Simulation summary

## (01-18) rhombohedral Y$_3$MgZn$_4$ surface in R-3m, top layer Y, then YMgZn$_4$
r2SCAN results
work function: 3.53 eV

## monoclinic Tl$_5$I$_2$Br$_3$ in C2/m
r²SCAN+rVV10 results
Pugh's ductility index (B/G): 3.47
speed of sound (longitudinal): 1.95 km/s
shear sound velocity: 0.89 km/s
average sound velocity: 1.00 km/s
Debye temperature θ$_D$: 88 K
minimum lattice thermal conductivity κ$_{min}$: 0.18 W/(m·K)

## amorphous W33Ni25P25B17
r2SCAN results
remark: a learned potential made the glass
Kubo-Greenwood resistivity at 300 K: 225 μΩ cm

## rhombohedral TlCa$_3$I$_8$ in R-3m
r²SCAN+rVV10 results
T$_{lum}$ (film thickness 10 nm): 90 %
hyperbolic bandwidth: 0.08 eV
mean imaginary dielectric constant ε₂ due to interband transitions at wavelengths of 800 to 2500 nm: 0.41

## vysotskite (PdS), (121) surface plane, top layer S, then S and Pd
r2SCAN results
surface energy per unit area: 0.88 J/m2

## tetragonal MgMn$_4$Sn$_6$ in I-42m
r2SCAN results
net spin moment: 0.00 μ_B/atom

## monoclinic BaSrLa$_4$Be$_2$O$_{10}$ in P2$_1$
r2SCAN results
G: 60 GPa
modulus of elasticity in tension: 156 GPa

## In0.883Ga0.117N in P63mc, random alloy
r2SCAN results
ΔH$_{mix}$: 16.7 meV/atom
Ω (regular solution model): 0.325 eV per shared site
crystallographic density D$_x$: 6.82 g/cc
relative volume deviation from Vegard's law: -0.1 %

## monoclinic Rb$_3$PmF$_6$ in P2$_1$/c
r2SCAN results
remark: 4f levels left out
formation energy relative to the convex hull: 36 meV/atom
crystallographic density D$_x$: 3.96 g/cc

## orthorhombic RaGdAgSe$_3$ in Cmcm
r²SCAN+rVV10 results
principal EFG component V$_{zz}$ at the Ag site: -2.26 ×10²¹ V/m²
silver electric field gradient (EFG) asymmetry parameter: 0.59
principal EFG component V$_{zz}$ at the Ra site: 3.09 ×10²¹ V/m²
radium electric field gradient (EFG) asymmetry parameter: 0.07
principal EFG component V$_{zz}$ at the Gd site: 5.01 ×10²¹ V/m²
gadolinium electric field gradient (EFG) asymmetry parameter: 0.17

## monoclinic La$_4$BiSb$_2$Te in P2/m
r²SCAN+rVV10 results
Im ε$_{inter}$ at ħω = 3 eV: 10
Im ε$_{inter}$ at ħω = 5 eV: 10

## tetragonal Ba$_8$ZrTi$_7$O$_{24}$ in I4mm, holes
r²SCAN+SOC results
600 K Seebeck coefficient when doped to 1e+18 carriers per cubic centimeter: 716 μV K⁻¹
600 K Seebeck coefficient when doped to 1e+19 carriers per cubic centimeter: 518 μV K⁻¹
600 K Seebeck coefficient when doped to 1e+20 carriers per cubic centimeter: 321 μV K⁻¹
600 K Seebeck coefficient when doped to 1e+21 carriers per cubic centimeter: 130 μV K⁻¹

## tetragonal K$_4$TiO$_4$ in P-42$_1$c
r2SCAN results
crystallographic density D$_x$: 2.71 g/cc
E$_{coh}$: 4.40 eV per atom

## tetragonal Fe$_2$NbGa in P4/mmm
r2SCAN results
intraband plasma frequency: 2.49 eV
rms Fermi velocity ⟨v_F²⟩^(1/2): 3.02 ×10⁵ m/s
interconnect figure of merit ρλ: 27.3 ×10⁻¹⁶ Ω m²
min. plasma freq.: 2.17 eV
maximum plasma frequency: 3.03 eV
resistivity–mean free path product along the best axis: 21.3 ×10⁻¹⁶ Ω m²

## Hf3ZrO8 in P-1, Nb on Zr's site
r²SCAN with HSE06 band edges results
0–0 transition energy for hole capture starting from charge state 0: 3.67 eV
reorganisation energy λ for hole capture by a centre of charge 0: 0.77 eV
average vibrational quantum for hole capture by a center of charge 0: 77 meV
lower-bound Huang-Rhys factor for capture of a hole by the defect with charge 0: 10.0
luminescence peak if a centre of charge 0 captures a hole radiatively: 2.90 eV

## tetragonal Sc$_5$Cu$_4$Ag in P4/mmm
r2SCAN results
intraband plasma frequency: 4.98 eV
rms Fermi velocity ⟨v_F²⟩^(1/2): 5.11 ×10⁵ m/s
interconnect figure of merit ρλ: 10.6 ×10⁻¹⁶ Ω m²
min. plasma freq.: 4.62 eV
maximum plasma frequency: 5.14 eV
resistivity–mean free path product along the best axis: 9.63 ×10⁻¹⁶ Ω m²

## MgCdScN in R3m
HISS results
theoretical band gap: 0.00 eV

## orthorhombic BaNiF$_4$ in Cmc2$_1$
r²SCAN+U shifted to the HSE06 gap results
real part of the refractive index for E ∥ a at 589 nm: 1.57
refractive index for 589 nm light polarised parallel to the b-axis: 1.55
n (E ∥ c, λ = 589 nm): 1.57

## orthorhombic PaGeV$_2$O$_8$ in Cmm2
r²SCAN+U results
paramagnetic Curie temperature θ$_p$: -165 K

## monoclinic Ca$_2$Pd$_2$Sn in C2/c
r2SCAN results
unscreened free-electron (Drude) plasma energy: 3.44 eV
minimum unscreened plasma energy over polarizations: 2.68 eV
lowest bulk plasmon energy: 10.85 eV
localised surface plasmon Q factor (−ε$_1$/ε$_2$) for 633 nm light: 0.38
fraction of incident sunlight absorbed by an opaque specimen: 42 %
T$_{lum}$ (film thickness 10 nm): 35 %

## tetragonal Hf$_2$IrRhMn$_2$Ga$_2$ in P-4m2
r2SCAN results
volume: 15.8 Å³ per atom

## orthorhombic Rb$_2$MgI$_3$Cl in Immm
AK13 results
electron band mass: 0.71 mₑ

## monoclinic TlCrP$_2$S$_7$ in C2
r2SCAN results
magnitude of the Cr spin magnetic moment with spin-orbit coupling: 2.72 μB

## monoclinic YSbS$_3$ in P2$_1$/m, S$_{\mathrm{Sb}}$ center, at the defect's most favorable μ limit
r²SCAN+rVV10 with HSE06 band edges results
formation energy ΔE$_f$ with the Fermi level at the center of the bandgap: 1.07 eV